crystal, space group, functional, mobility of holes computed using the full matrix elements [cm²/Vs]
defect chalcopyrite CdIn2Se4, #82, "full matrix elements in PBEsol, on HSE06's bands", 52